WReC2 [R-3m, rhombohedral]; r2SCAN; volume of the conventional unit cell (hexagonal axes, 36 atoms): 430.6 Å³
MnB2SiO6 [R-3, rhombohedral]; PET-OMat-S (machine-learned potential); volume of the conventional unit cell (hexagonal axes): 268.5 Å³; number of formula units Z: 3
CoNiGeSi [P21, monoclinic]; PET-MAD-S 1.6 (machine-learned potential); volume of the conventional unit cell: 91.99 Å³; number of atoms in the cell: 8; volume per atom: 11.50 Å³
CoNiC2 [Pm, monoclinic]; PBEsol; volume of the conventional unit cell: 30.96 Å³; number of atoms in the cell: 4
Fe3AlGeSi2 [Pmma]; r2SCAN; volume of the conventional unit cell (14 atoms): 164.9 Å³; volume per atom: 11.78 Å³
GaAlB2As2P2 [Pm, monoclinic]; HSE06; volume of the conventional unit cell (8 atoms): 135.7 Å³
TaCu2Al [Fm-3m, cubic]; r2SCAN+SOC; volume of the conventional unit cell: 221.8 Å³; number of formula units Z: 4; volume per atom: 13.86 Å³
CoB4 [Pnnm, orthorhombic]; SevenNet-0 (machine-learned potential); volume of the conventional unit cell: 73.60 Å³; number of formula units Z: 2